Simulation summary

crystal & symmetry & theory & result \\
\hline
TaAu2 & P4/nmm & DFT (r2SCAN) & volume of the unit cell (6 atoms) 105.5 Å³; volume per atom 17.58 Å³ \\
K$_2$CeMnO$_4$ & P2/m, monoclinic & r2SCAN+U & volume of the unit cell 123.9 Å³; number of formula units Z 1 \\
Zr$_3$Te$_2$ & I4/mmm, tetragonal & r2SCAN+D4 & volume of the unit cell (Z = 2) 260.0 Å³ \\
CuAlGe2As4 & I-42m & DFT (r2SCAN) & volume of the unit cell (Z = 2) 354.7 Å³ \\
Ti$_4$In$_2$CN & P$\bar{3}$m1, trigonal & DFT-PBEsol & volume of the unit cell 114.9 Å³; number of atoms in the cell 8; volume per atom 14.36 Å³ \\
SnC$_2$Si$_{13}$ & P$\bar{4}$2m, tetragonal & GFN1-xTB (tight binding) & volume of the unit cell 308.8 Å³; number of formula units Z 1; volume per atom 19.30 Å³ \\
RuIrSi$_4$ & R$\bar{3}$m, rhombohedral & DFT-PBE & volume of the unit cell (hexagonal axes, Z = 3) 278.1 Å³ \\
Ba$_2$AuCuP$_2$ & P$\bar{6}$m2, hexagonal & hybrid DFT (HSE06) & volume of the unit cell (Z = 1) 148.2 Å³; volume per atom 24.70 Å³ \\